Simulation summary

When InRuSbO6 (P42nm) is calculated with DFT (r2SCAN), the maximum sphere-projected spin moment is 1.15 Bohr magnetons and the energy of the lowest competing magnetic order relative to the lowest altermagnetic order is -5.9 meV per magnetic atom.
When Ca2 Cu1 Ir1 O6 (C2/m) is calculated with r²SCAN+U, the maximum sphere-projected spin moment is 1.09 Bohr magnetons.
We ran r²SCAN+rVV10 on Ag1 K1 Pa1 Te3 (Cmcm) and found that its maximum sphere-projected spin moment is 1.08 Bohr magnetons.
When Co2 Ti1 Y2 (Immm) is calculated with DFT (r2SCAN), the maximum sphere-projected spin moment is 1.02 Bohr magnetons.
We ran r²SCAN+U on Br9 Cs3 K1 Pu2 (P-1) and found that its maximum sphere-projected spin moment is 5.18 Bohr magnetons.
We ran DFT (r2SCAN) on Cs1 O1 S2 V2 (P4/mmm) and found that its maximum sphere-projected spin moment is 1.61 Bohr magnetons and its energy of the lowest competing magnetic order relative to the lowest altermagnetic order is -2.2 meV per magnetic atom.
We ran r²SCAN+U on Ca2FeNbO6 (P21/c) and found that its maximum sphere-projected spin moment is 4.01 Bohr magnetons and its energy of the lowest competing magnetic order relative to the lowest altermagnetic order is -13 meV per magnetic atom.
When B2 Fe1 Mo1 W1 (Imm2) is calculated with DFT (r2SCAN), the maximum sphere-projected spin moment is 1.72 Bohr magnetons.
We ran DFT (r2SCAN) on TiNiPt6 (P4/mmm) and found that its maximum sphere-projected spin moment is 1.09 Bohr magnetons.
We ran r²SCAN+U on Cl1 Cs1 Cu3 O10 V2 Zn2 (C2) and found that its maximum sphere-projected spin moment is 0.67 Bohr magnetons.
We ran DFT (r2SCAN) on Ag1 Co1 Zn6 (Pmm2) and found that its maximum sphere-projected spin moment is 1.49 Bohr magnetons.
When Ag1 Al2 Au4 Mn1 (R-3m) is calculated with DFT (r2SCAN), the maximum sphere-projected spin moment is 4.04 Bohr magnetons.
When Br6 Co2 Cs1 Tl1 (C2/c) is calculated with r²SCAN+U+rVV10, the maximum sphere-projected spin moment is 2.59 Bohr magnetons and the energy of the lowest competing magnetic order relative to the lowest altermagnetic order is -0.6 meV per magnetic atom.
When Br3 Ce2 Cl2 (C2/m) is calculated with r²SCAN+U, the maximum sphere-projected spin moment is 1.36 Bohr magnetons.
We ran DFT (r2SCAN) on Co1 Cr1 Rh6 (P4/mmm) and found that its maximum sphere-projected spin moment is 2.61 Bohr magnetons.
We ran DFT (r2SCAN) on B2 Fe5 Sc2 Sn1 (P4/mbm) and found that its maximum sphere-projected spin moment is 2.27 Bohr magnetons and its energy of the lowest competing magnetic order relative to the lowest altermagnetic order is -54 meV per magnetic atom.
We ran DFT (r2SCAN) on Au1 Sb1 V6 (Pm-3) and found that its maximum sphere-projected spin moment is 1.34 Bohr magnetons.
When Co1 O2 Rb5 Se1 (P4/mmm) is calculated with r²SCAN+rVV10, the maximum sphere-projected spin moment is 1.69 Bohr magnetons.
When Li1 Mn1 Rb1 Te2 (I-4m2) is calculated with r²SCAN+rVV10, the maximum sphere-projected spin moment is 4.31 Bohr magnetons.
When Cu5O4(PO4)2 (P-1) is calculated with DFT (r2SCAN), the maximum sphere-projected spin moment is 0.98 Bohr magnetons.
When Mn1 Pd3 Sn1 (C2/c) is calculated with DFT (r2SCAN), the maximum sphere-projected spin moment is 4.16 Bohr magnetons.
We ran DFT (r2SCAN) on Al1 S6 Ti3 (C2/c) and found that its maximum sphere-projected spin moment is 0.74 Bohr magnetons and its energy of the lowest competing magnetic order relative to the lowest altermagnetic order is -6.3 meV per magnetic atom.
We ran r²SCAN+U on ZnFeF5 (P21/c) and found that its maximum sphere-projected spin moment is 4.05 Bohr magnetons and its energy of the lowest competing magnetic order relative to the lowest altermagnetic order is -1.2 meV per magnetic atom.
When Ca1 Co1 N3 (C2/m) is calculated with DFT (r2SCAN), the maximum sphere-projected spin moment is 1.19 Bohr magnetons.